Computed values

We ran revPBE+D3 on T′-Nd$_{2}$CuO$_{4}$ (remark: the same as without the splitting, since it is a metal in revPBE+D3) and found that its maximum phonon frequency at Γ with the non-analytical term correction is 506 cm^-1.
We ran r²SCAN+D3 on anatase (TiO$_{2}$) and found that its maximum phonon frequency at Γ with the non-analytical term correction is 869 cm^-1.
We ran r²SCAN, harmonic on CaWO$_{4}$ in I4$_{1}$/a and found that its maximum phonon frequency at Γ with the non-analytical term correction is 925 cm^-1.
We ran r²SCANh on zinc-blende ZnS in F-43m and found that its maximum phonon frequency at Γ with the non-analytical term correction is 347 cm^-1 and its LO phonon frequency at Γ is 347 cm^-1. When it is measured, the zone-centre LO phonon is 352 cm⁻¹ (cubic, 300 K).